First-principles data

Within DFT-PBEsol, LaYAl<sub>2</sub>O<sub>6</sub> (space group Imm2) is found to have a conventional cell volume (Z = 2) of 210.9 Å³ and a volume per atom of 10.55 Å³.